First-principles data

We ran r2SCAN+rVV10 on Ag1 Cu1 O4 P1 (#14) and found that its cell volume is 321.7 Å³ and its number of formula units Z is 4.